First-principles data

Compound, Symmetry, Case, observed, Functional, Result
Li2PbNb2O7, I4/mmm, -, -, r²SCAN, density 6.085 g/cm³; mean distance to the nearest neighbour 2.035 Å; lattice constant a 3.973 Å; lattice constant c 17.94 Å; mean distance from the Pb site to its 12 nearest neighbours 2.800 Å
In2CrTe4, P-3m1, -, -, r²SCAN+rVV10, density 5.71 g/cm³
Au3GdO6, I41/a, -, -, r²SCAN, density 10.17 g/cm³; energy above competing phases -10 meV/atom; cohesive energy 4.23 eV/atom
Al4CuMo, R-3m, -, -, r²SCAN, density 4.417 g/cm³; mean distance to the nearest neighbour 2.492 Å; lattice constant a 3.885 Å; lattice constant c 23.08 Å; mean distance from the Mo site to its 8 nearest neighbours 2.681 Å
Hf4IrNi3, R-3m, -, -, r²SCAN, density 13.84 g/cm³; mean distance to the nearest neighbour 2.731 Å; lattice constant a 4.510 Å; lattice constant c 22.11 Å; mean distance from the Hf site to its first shell of neighbours 2.871 Å
InMo4S8, F-43m, -, -, r²SCAN, density 5.11 g/cm³
N5Sc3W, P21/m, -, -, r²SCAN, density 5.77 g/cm³; cohesive energy 6.49 eV/atom
O3Y2, C2/m, -, O3Y2 (Ia-3): density = 5.01 g/cm³ (theoretical density), GGA-PBEsol, density 5.659 g/cm³; mean distance to the nearest neighbour 2.257 Å; lattice constant a 6.297 Å; lattice constant b 3.637 Å; lattice constant c 5.786 Å; β of the conventional cell 90.02 °
SSe5Sn2Te, Cm, -, -, r²SCAN+D3(BJ), density 5.524 g/cm³; mean distance to the nearest neighbour 2.668 Å; lattice constant a 6.658 Å; lattice constant b 11.50 Å; lattice constant c 6.220 Å; β of the conventional cell 90.52 °
C26OW27, P-6m2, nonmagnetic calculation, -, r²SCAN, density 15.63 g/cm³; cohesive energy 7.92 eV/atom; states at Fermi level 0.085 per eV per atom
SeSn2Te3Zn2, R-3m, -, -, r²SCAN, density 6.547 g/cm³; mean distance to the nearest neighbour 2.941 Å; lattice constant a 4.184 Å; lattice constant c 41.65 Å; mean distance from the Zn site to its 6 nearest neighbours 2.846 Å
O2P, R3m, -, "O2P (phase not stated): density = 2.54 g/cm³ (single crystal, 296 K)", r²SCAN+rVV10, density 2.46 g/cm³; cohesive energy 5.01 eV/atom